crystal, space group, functional, result
IrGa₂, Pnma, r²SCAN, energy above hull (E_hull) 22 meV atom⁻¹; atomisation energy per atom 4.74 eV atom⁻¹; N(EF) 0.19 per eV per atom; bare electronic specific heat coefficient γ 1.35 mJ/(mol K²); density 12.23 g/cm³; SOC-corrected formation energy -0.459 eV atom⁻¹
Pd₃Au₅, Cmmm, r²SCAN, energy above hull (E_hull) 10 meV atom⁻¹; atomisation energy per atom 3.77 eV atom⁻¹; N(EF) 0.33 per eV per atom; bare electronic specific heat coefficient γ 6.24 mJ/(mol K²); density 16.42 g/cm³; SOC-corrected formation energy -0.106 eV atom⁻¹
La₂Zn₁₇, R3̄m, r²SCAN, energy above hull (E_hull) 0.0 meV atom⁻¹; atomisation energy per atom 2.03 eV atom⁻¹; N(EF) 0.21 per eV per atom; bare electronic specific heat coefficient γ 9.5 mJ/(mol K²); density 7.46 g/cm³
Cu₂Se₃, Fdd2, r²SCAN, energy above hull (E_hull) 99 meV atom⁻¹; atomisation energy per atom 3.14 eV atom⁻¹; N(EF) 0.35 per eV per atom; bare electronic specific heat coefficient γ 4.10 mJ/(mol K²); density 5.71 g/cm³